Computed values

When CO2 in I-42d is calculated with optB86b-vdW, the cell volume V (12 atoms) is 91.56 Å³.
We ran r2SCAN meta-GGA on rhombohedral Th$_2$Fe$_7$ and found that its conventional cell volume (hexagonal axes, 54 atoms) is 862.9 Å³.
We ran r2SCAN+rVV10 on Ta$_2$Pt in No. 140 and found that its unit cell volume (Z = 4) is 209.0 Å³ and its volume per atom is 17.41 Å³.
We ran r2SCAN meta-GGA on InGa$_5$B$_2$As$_8$ in No. 160 and found that its unit cell volume (hexagonal axes) is 1016 Å³ and its number of formula units Z is 3.
When Ba$_2$SrBr$_6$ in No. 189 is calculated with AM05, the conventional cell volume is 288.3 Å³ and the number of formula units Z is 1.
We ran r2SCAN meta-GGA on RbSr2TlI6 in R3 and found that its unit-cell volume (hexagonal axes) is 1480 Å³ and its number of atoms in the cell is 30.
When ordered ZnSe$_{0.5}$Te$_{0.5}$ in No. 156 is calculated with GGA-PBE, the conventional cell volume is 105.7 Å³, the number of atoms in the cell is 4 and the volume per atom is 26.42 Å³.
We ran GGA-PBEsol on MgHg$_2$Zn$_2$S$_5$ in No. 44 and found that its unit-cell volume is 443.8 Å³ and its number of formula units Z is 2.
We ran r2SCAN meta-GGA on SiB2O5 in Pbam and found that its conventional cell volume (Z = 2) is 121.3 Å³ and its volume per atom is 7.580 Å³.
When IrRh$_2$Al$_4$ in No. 65 is calculated with GGA-PBEsol, the conventional cell volume (Z = 2) is 204.9 Å³.
We ran r2SCAN meta-GGA on MgZrPt$_4$Ga$_2$ in No. 38 and found that its unit-cell volume is 263.7 Å³, its number of formula units Z is 2 and its volume per atom is 16.48 Å³.
When ScFeGe in No. 189 is calculated with r2SCAN meta-GGA, the unit-cell volume is 147.2 Å³ and the number of atoms in the cell is 9.
When YbB$_6$ in No. 221 is calculated with MS2, the volume of the unit cell (Z = 1) is 68.60 Å³.
We ran GGA-PBEsol on BiFeO$_3$ in No. 161 (remark: not the ground state) and found that its volume of the conventional unit cell (hexagonal axes) is 345.4 Å³, its number of atoms in the cell is 30 and its volume per atom is 11.51 Å³.
When Zr$_5$CuAs$_3$ in No. 193 is calculated with r2SCAN meta-GGA, the cell volume V (Z = 2) is 328.7 Å³.
When HfTaN2 in P-6m2 is calculated with PET-MAD-S 1.6 (machine-learned potential), the cell volume is 43.88 Å³ and the number of atoms in the cell is 4.